[r²SCAN] CaAuAs in I4₁md, no. 109: unit cell volume = 276.5 Å³, number of formula units Z = 4